Simulation summary

Within PET-MAD-S 1.6 (machine-learned potential), Ge₅Si₉ (R3m) is found to have a unit cell volume (hexagonal axes) of 883.2 Å³ and a number of atoms in the cell of 42. BiGaO3 (I4/mcm) was studied in SevenNet-0 (machine-learned potential), where its unit cell volume equals 236.7 Å³ and its number of atoms in the cell equals 20. Within DFT (r2SCAN), NaCuSe (P4/nmm) is found to have a unit cell volume of 112.1 Å³, a number of formula units Z of 2 and a volume per atom of 18.68 Å³. Within DFT (r2SCAN), KNdTi2O6 (P2/m) is found to have a unit cell volume of 152.0 Å³ and a number of atoms in the cell of 10. AlIn5N6 (P31m) was studied in SevenNet-l3i5 (machine-learned potential), where its unit cell volume (Z = 1) equals 180.6 Å³. NaZr₂Te₃ (R3m) was studied in DFT (PBEsol), where its unit cell volume (hexagonal axes) equals 459.2 Å³ and its number of formula units Z equals 3. Within DFT (r2SCAN), Mg2Pd5Al (Pbam) is found to have a unit cell volume (16 atoms) of 238.1 Å³. Li₄HfTi₃Rh₄Pb₄ (P4̄3m) was studied in DFT (PBEsol), where its unit cell volume (16 atoms) equals 256.4 Å³ and its volume per atom equals 16.03 Å³.